| compound | method | calculated band gap of SnSe₂ [eV] | calculated band gap of ZnPS₃ [eV] |
|---|---|---|---|
| vertical ZnPS₃/SnSe₂ heterostructure of monolayers | HSE06 with r2SCAN's spin-orbit shift | 1.45 | 3.43 |